DFT results

compound; symmetry; theory; result
TlAgThCl6; P-31c; r2SCAN+rVV10; "EFG tensor eigenvalue V_zz for Tl -1.03 ×10²¹ V/m²; EFG asymmetry parameter η at the Tl site 0.00; EFG tensor eigenvalue V_zz for Ag 0.00 ×10²¹ V/m²; EFG tensor eigenvalue V_zz for Th -5.05 ×10²¹ V/m²; EFG asymmetry parameter η at the Th site 0.00; magnitude of e²qQ/h at the Th site 380 MHz"
monoclinic Ta2RhTe6 (tantalum rhodium telluride); No. 12; r2SCAN+rVV10; "EFG tensor eigenvalue V_zz for Rh -3.60 ×10²¹ V/m²; EFG asymmetry parameter η at the Rh site 0.20; EFG tensor eigenvalue V_zz for Ta 14.5 ×10²¹ V/m²; EFG asymmetry parameter η at the Ta site 0.69; magnitude of e²qQ/h at the Ta site 1110 MHz; frequency of the uppermost Ta NQR line 226 MHz"
trigonal ordered YPd2In0.5Al0.5; No. 164; r²SCAN; "EFG tensor eigenvalue V_zz for Y -4.83 ×10²¹ V/m²; EFG asymmetry parameter η at the Y site 0.00; EFG tensor eigenvalue V_zz for In 15.3 ×10²¹ V/m²; EFG asymmetry parameter η at the In site 0.00; magnitude of e²qQ/h at the In site 286 MHz; frequency of the uppermost In NQR line 47.7 MHz"
orthorhombic La2Ir5Ge4 (lanthanum iridium germanide); No. 69; r²SCAN; "EFG tensor eigenvalue V_zz for La -8.40 ×10²¹ V/m²; EFG asymmetry parameter η at the La site 0.80; magnitude of e²qQ/h at the La site 41.8 MHz; frequency of the uppermost La NQR line 8.35 MHz; EFG tensor eigenvalue V_zz for Ge -9.28 ×10²¹ V/m²; EFG asymmetry parameter η at the Ge site 0.84"
La12Co5Ru; C2/m; r2SCAN+rVV10; "EFG tensor eigenvalue V_zz for Ru -1.87 ×10²¹ V/m²; EFG asymmetry parameter η at the Ru site 0.13; magnitude of e²qQ/h at the Ru site 20.8 MHz; frequency of the uppermost Ru NQR line 6.22 MHz"
tetragonal ScInGa2 intermetallic; No. 123; r²SCAN; "EFG tensor eigenvalue V_zz for Sc -0.48 ×10²¹ V/m²; EFG asymmetry parameter η at the Sc site 0.00; magnitude of e²qQ/h at the Sc site 2.56 MHz; frequency of the uppermost Sc NQR line 0.548 MHz; EFG tensor eigenvalue V_zz for In 9.83 ×10²¹ V/m²; EFG asymmetry parameter η at the In site 0.00"
Ni5Pt6In; P2/m; r²SCAN; "EFG tensor eigenvalue V_zz for In -4.97 ×10²¹ V/m²; EFG asymmetry parameter η at the In site 0.30; magnitude of e²qQ/h at the In site 92.8 MHz; frequency of the uppermost In NQR line 15.4 MHz"
tetragonal CaGd4ON4; No. 87; r²SCAN; "EFG tensor eigenvalue V_zz for N 0.56 ×10²¹ V/m²; EFG asymmetry parameter η at the N site 0.47; magnitude of e²qQ/h at the N site 0.278 MHz; frequency of the uppermost N NQR line 0.241 MHz"